First-principles data

r2SCAN gives Cs4CaMg3F12 [R-3m] (remark: without LO-TO splitting) an ω_max(Γ) of 546 1/cm.
r2SCAN gives Ba24Sn7OsO40 [I-4] (no spin) an E_f of -2.50 eV atom⁻¹.
r2SCAN+rVV10 gives Fr2LiBiI6 [Fm-3m] an electron density-of-states effective mass of 1.0 m_e, an effective density of states for electrons at room temperature of 2.6e+19 cm⁻³, an energy separation between the two lowest conduction bands of 1.13 eV, a m_h of 1.2 m_e, a DOS effective mass m*_DOS (holes) of 5.0 m_e and a hole effective density of states (Nv) at room temperature of 2.8e+20 cm⁻³.
r2SCAN predicts that Ca5SSe4 [Immm] (remark: without LO-TO splitting) has an ω_max(Γ) of 269 1/cm.
r2SCAN+rVV10 predicts that MgInSbSe [Pmn21] has an incompressibility of 45 GPa.
r2SCAN predicts that LaMg6Ga2 [P4/mmm] has an unscreened Drude plasma frequency ħω_p of 4.79 eV, a lowest plasmon excitation energy of 12.05 eV, a plasmonic figure of merit −ε′/ε″ at 633 nm of 0.56, a total solar absorptance of an opaque surface of 28 %, a T_vis of a 10 nm film of 17 % and a hyperbolic window width of 0.00 eV.
r2SCAN+rVV10 predicts that La4RuN [C2/m] has a single-layer thickness (outermost atoms, center to center) of 2.99 Å, an interlayer distance in the bulk crystal of 6.42 Å and a shortest interlayer contact distance d_min of 4.19 Å.
r2SCAN+SOC predicts that FeAl [Pm-3m] has a total magnetic moment per atom of 0.40 μ_B/atom.
r2SCAN predicts that RhAsS [Pca21] has a dE_g/dT at room temperature of -0.38 meV/K, a zero-point renormalization of the band gap of -78 meV, a total bandgap shift (zero-point + thermal) at room temperature of -148 meV, a band gap shift ΔE_g at room temperature relative to 0 K of -70 meV and an average electronic dielectric constant of 16.30.
HSE06 predicts that CsLiMnCl4 [P21/m] has a maximum absolute local magnetic moment on Mn (atomic-sphere integration) of 4.33 μ_B.
r2SCAN gives Ca2Pd17 [R-3m] an ω_p of 2.78 eV, a √⟨v_F²⟩ of 2.09 ×10⁵ m/s, a ρλ of 15.2 ×10⁻¹⁶ Ω m², a lowest Drude plasma frequency of 2.67 eV, a max. plasma freq. of 2.84 eV and a product of resistivity and electron mean free path along the most favourable axis of 15.1 ×10⁻¹⁶ Ω m².
r2SCAN+rVV10 gives CuMnIn2Te4 [I-42m] a magnetization of 0.19 T and a DOS spin polarization at E_F of -72 %.